Calculated properties

orthorhombic Ni3 Se2 Te2 V1 in Cmm2
functional: r²SCAN with spin–orbit coupling
m_orb(V) for M ∥ c: -0.022 μB

PaReAl2 in P21/m
functional: DFT (r2SCAN)
interband ε_2 at 0.5 eV: 41
interband ε_2 at 0.75 eV: 39
interband ε_2 at 1 eV: 38
interband ε_2 at 1.25 eV: 38
interband ε_2 at 1.5 eV: 31
interband ε_2 at 2 eV: 29

monoclinic Ba(C2H2O4)(C2O4)·2H2O in C2/c
functional: r²SCAN and r²SCAN+rVV10
static ε_r: 7

rhombohedral In2 Nb2 Rh3 in R-3m
functional: DFT (r2SCAN)
interband ε_2 at 3 eV: 24
interband ε_2 at 5 eV: 10

triclinic C12H14Cl2N2Pd in P-1
functional: r²SCAN+rVV10 shifted to the HSE06 gap
threshold energy for direct absorption of 1 per micrometer: 4.41 eV
calculated energy difference ΔE (absorption onset minus band gap): 0.33 eV
threshold energy for direct absorption of 10 per micrometer: 4.83 eV
direct optical absorption coefficient α at λ = 589 nm: 0.00 per μm
limiting efficiency of a 0.5-micrometre-thick solar cell based on the direct absorption spectrum: 0.0 %

CuAs2Se in P3m1
functional: r²SCAN+rVV10
energy per unit area required to peel a layer from the bulk: 48.1 meV/Å²
per-atom exfoliation energy: 145 meV atom⁻¹
Fermi-level DOS of the isolated layer: 0.49 per eV per atom
vacuum level difference between the two sides of the monolayer: 1.60 eV
layer thickness z_max − z_min from atomic coordinates: 4.41 Å

sulvanite Cu<sub>3</sub>NbS<sub>4</sub> in P-43m, thulium-on-copper substitution, in the growth that favours it most
functional: r²SCAN with HSE06 band edges
E_f(q = +2, E_F = E_VBM): 0.82 eV
E_f(q = +1, E_F = E_VBM): 1.97 eV
E_f(q = 0, E_F = E_VBM): 3.78 eV
E_f(q = -1, E_F = E_VBM): 6.18 eV

rhombohedral Al3 Ni4 Zr1 in R-3m
functional: DFT (r2SCAN)
ε_1 at 633 nm: -2.5
ε_2 at 633 nm: 14

Co2FeSn in P4/mmm
functional: DFT-PBEsol
compression modulus: 173 GPa

BaAg2GaS4 in I222
functional: DFT (r2SCAN)
volume per atom: 23 Å³ per atom

CaZn2As2(0001) (P-3m1) covered by GaAs(111)B (F-43m)
functional: r²SCAN+rVV10 with HSE06 band edges
valence band step from CaZn2As2 to GaAs: -0.02 eV
conduction band step from CaZn2As2 to GaAs: 0.07 eV

triclinic Bi4 O11 V2 in P1
functional: r²SCAN+rVV10 shifted to the HSE06 gap
589 nm refractive index for polarization 22° off the c-axis: 2.17
n(589 nm, E nearly ⊥ ac): 2.19
principal refractive index at 589 nm (36° from a): 2.27

tetragonal Al1 Cr1 Ni14 in P4/mmm
functional: DFT (r2SCAN)
magnetization: 0.35 T
spin polarisation at the Fermi level: -73 %

monoclinic Bi2 O2 S3 Sr2 in C2/m, V_Bi
functional: r²SCAN with HSE06 band edges
remark: further charges may be stable
full width at half maximum of the emission band at 300 K for electron capture at charge -2: 0.46 eV

rhombohedral Mg3 Sn2 in R-3c
functional: DFT (r2SCAN)
free-carrier plasma energy without interband screening: 2.62 eV
lowest principal unscreened plasma frequency: 1.68 eV
lowest plasmon energy: 12.41 eV
solar absorptance at zero transmittance: 45 %
luminous transmittance of a 10 nm thick film: 13 %
spectral width of the indefinite-permittivity range: 0.08 eV

MgGeO3 ilmenite, O_i
functional: r²SCAN with HSE06 band edges
remark: further charges may be stable
E(+2/+1) - E_VBM: 0.62 eV
E_CBM - E(+2/+1): 5.31 eV
E(+1/0) - E_VBM: 1.63 eV
E_CBM - E(+1/0): 4.30 eV
E(0/-2) - E_VBM: 4.28 eV
E_CBM - E(0/-2): 1.65 eV